## Sr₂AgAu₄Zn₃ (space group P4̄m2, no. 115)
r2SCAN results
interband ε2 (0.5 eV): 70
interband ε2 (0.75 eV): 36
interband ε2 (1 eV): 35
interband ε2 (1.25 eV): 29
interband ε2 (1.5 eV): 23
interband ε2 (2 eV): 14

## Rb₃Cu₈S₆ (space group C2/m, no. 12)
r2SCAN results
interband ε2 (3 eV): 3.3
interband ε2 (5 eV): 5.6